* Sr₃La (space group Pm3̄m): PET-OMAD-S (machine-learned potential) (remark: doubtful: the cell and its end members may not have kept one structure) alloy formation energy referenced to the Fm3̄m phases of strontium and lanthanum 223.2 meV atom⁻¹